Task: estimate the r²SCAN+D3(BJ) result for Al4S3Se3 (space group Cm, No. 8) (-1% uniaxial strain along [001]).
Answer: longest S–neighbour distance in the first coordination sphere 2.370 Å and average transverse strain 0.239 %